Computed values

Formula  Space group  Functional  Convex hull distance ΔE_hull [meV per atom]  Energy of cohesion [eV atom⁻¹]  Density of states at the Fermi level [per eV per atom]  Sommerfeld constant without mass enhancement [mJ/(mol K²)]  Theoretical density [g/cm³]  ΔE_f with SOC [eV atom⁻¹]
YbRu₄B₄  I4₁/acd  DFT-r2SCAN  11  6.24  0.86  18.27  9.98  -0.469